First-principles data

[r²SCAN] AlB2-type CaGa2 (P6/mmm): conventional cell volume (3 atoms) = 68.49 Å³
[r²SCAN] trigonal In2Al4P3As3 (P3m1): conventional cell volume = 280.8 Å³, number of formula units Z = 1
[r²SCAN] cubic AuPbSb (F-43m): conventional cell volume = 329.5 Å³, number of formula units Z = 4
[r²SCAN] tetragonal LuCoIn5 (P4/mmm): conventional cell volume (Z = 1) = 150.5 Å³
[r²SCAN] rhombohedral Nb3Fe8Zn (R3m): conventional cell volume (hexagonal axes, Z = 3) = 478.4 Å³
[TPSS] orthorhombic SrMg2AsP (Cmmm): conventional cell volume = 475.0 Å³, number of atoms in the cell = 20
[GGA-PBEsol] monoclinic TaNb2W3C5 (Cm): conventional cell volume = 251.2 Å³, number of formula units Z = 2
[r²SCAN] monoclinic aluminum tetraoxycarbide (Cc): conventional cell volume = 425.9 Å³, number of formula units Z = 4
[GGA-PBEsol] trigonal Ru3Ni2Cu (P3m1): conventional cell volume = 73.58 Å³, number of atoms in the cell = 6
[PET-OMAD-S (machine-learned potential)] tetragonal In3AlP4 (I-42m): conventional cell volume (16 atoms) = 384.5 Å³
[HSE] cubic OsIr7 (Fm-3m): conventional cell volume = 446.8 Å³, number of atoms in the cell = 32
[PET-MAD-S 1.6 (machine-learned potential)] tetragonal Sc5Pt4Ga (P4/mmm): conventional cell volume (Z = 1) = 178.5 Å³